OFR2 gives Ta₂Al₃Sn in Fmmm a unit cell volume (Z = 4) of 514.5 Å³.
r²SCAN predicts that InAl₃Se₆ in Cm has a cell volume V of 475.0 Å³ and a number of formula units Z of 2.
PBE gives Nb₂As₃P in C2/m a volume of the unit cell of 428.5 Å³ and a number of formula units Z of 4.
r²SCAN gives CuAuZnSiSe₄ in I-4 a unit-cell volume of 359.2 Å³ and a number of atoms in the cell of 16.
PBEsol gives Rb₂IrCl₂Br₄ in I4/mmm a unit-cell volume of 523.9 Å³ and a number of formula units Z of 2.
HSE06 gives Ni₅SnAs₂ in Immm a cell volume (Z = 2) of 213.3 Å³.
r²SCAN gives Y₂SiGeO₇ in P2₁/m a conventional cell volume (22 atoms) of 291.0 Å³.
r²SCAN+rVV10 gives CsInS₂ in R-3m a volume of the unit cell (hexagonal axes) of 318.5 Å³ and a number of formula units Z of 3.
optPBE-vdW predicts that Ti2CoPtNi2Zn2 in C222 has a volume of the conventional unit cell (Z = 2) of 213.1 Å³.
PBE gives Mn₂SeTe in P-6m2 (remark: not the ground state) a unit cell volume of 84.60 Å³ and a number of atoms in the cell of 4.
LDA gives antimony sulfobromide in C2/m a unit cell volume of 302.8 Å³ and a number of atoms in the cell of 12.
r²SCAN gives PuCuHg in Imma a conventional cell volume (12 atoms) of 249.8 Å³.
r²SCAN+rVV10 predicts that K₂Na₃I₅ in C2/m has a unit cell volume of 753.6 Å³, a number of atoms in the cell of 20 and a volume per atom of 37.68 Å³.
PET-OMat-S (machine-learned potential) gives Sc₄YAlN₆ in Amm2 a unit cell volume of 281.4 Å³, a number of atoms in the cell of 24 and a volume per atom of 11.72 Å³.
HSE06+D3(BJ) predicts that niobium disulfide in R-3m has a unit cell volume (hexagonal axes, 9 atoms) of 165.5 Å³.
r²SCAN+U predicts that Fe₄B₆O₁₃ in I-42m has a cell volume of 428.3 Å³, a number of formula units Z of 2 and a volume per atom of 9.310 Å³.
MACE-MPA-0 (machine-learned potential) predicts that SnGeSe₄ in P-42c has a cell volume V (12 atoms) of 367.1 Å³.
r²SCAN+rVV10 predicts that ZrAu₂ in I4/mmm has a unit-cell volume (Z = 2) of 111.1 Å³ and a volume per atom of 18.52 Å³.
MS2 predicts that In(OH)3 in R-3 has a cell volume (hexagonal axes) of 771.1 Å³ and a number of formula units Z of 12.
LDA gives Rb2NaAgTiSe4 in C222 a unit cell volume (Z = 2) of 513.4 Å³.
PBEsol predicts that EuCuSF in P4/nmm has a unit cell volume (Z = 2) of 124.5 Å³ and a volume per atom of 15.56 Å³.
r²SCAN gives La₂Pd₅Pt in Pbam a cell volume of 297.3 Å³ and a number of formula units Z of 2.
GAM gives silicon disulfide in Pna2₁ a conventional cell volume of 271.8 Å³ and a number of formula units Z of 4.
PET-OMat-S+D3(BJ) (machine-learned potential) gives β-lithium antimonide a cell volume V (16 atoms) of 256.7 Å³ and a volume per atom of 16.04 Å³.
r²SCAN gives Ca₃Mn₄O₈ in C2 a cell volume of 370.5 Å³, a number of formula units Z of 2 and a volume per atom of 12.35 Å³.
PBEsol gives MgGaSn in F-43m a unit cell volume (Z = 4) of 302.2 Å³ and a volume per atom of 25.18 Å³.
PET-OMAD-S (machine-learned potential) gives Ga5Al2P3Sb4 in R3m a volume of the unit cell (hexagonal axes, 42 atoms) of 1042 Å³.
GFN1-xTB (tight binding) predicts that Nb₈Al in Fmmm has a volume of the unit cell (36 atoms) of 631.4 Å³.
r²SCAN predicts that V₂OS₂ in I4/mmm has a volume of the unit cell of 172.7 Å³, a number of formula units Z of 2 and a volume per atom of 17.27 Å³.
PET-OMAD-S (machine-learned potential) gives copper germanium telluride in Cc a unit-cell volume (Z = 4) of 633.5 Å³ and a volume per atom of 26.40 Å³.
PBEsol gives WZ aluminum arsenide a unit cell volume of 91.34 Å³, a number of atoms in the cell of 4 and a volume per atom of 22.83 Å³.
r²SCAN predicts that Ti₁₀SiGe in C2/m has a unit cell volume (24 atoms) of 390.6 Å³.